First-principles data

Compound, Symmetry, Theory, Volume of the conventional unit cell (36 atoms) [Å³]
BaV6O11, #194, PBEsol, 369.0